Calculated properties

crystal; experiment; theory; remark; result
Ge–Se–S glass (29 at.% Ge, 46 at.% Se and 25 at.% S); -; r2SCAN+rVV10; a learned potential made the glass; "phonon contribution to the entropy at 300 K 4.41 k_B per atom; ZPE 33.8 meV/atom"
hcp Rh; Rh (Fm-3m): standard entropy = 31.5 J/(mol K) (298 K); PET-OMAD-S (machine-learned potential); -; 298.15 K entropy 30.84 J/(mol K)